1. B2Al3InN6 (P1): PET-OMAD-S (machine-learned potential) unit-cell volume 113.1 Å³, number of atoms in the cell 12, volume per atom 9.422 Å³
2. CoIr3 (Cmmm): DFT-r2SCAN unit cell volume (8 atoms) 108.6 Å³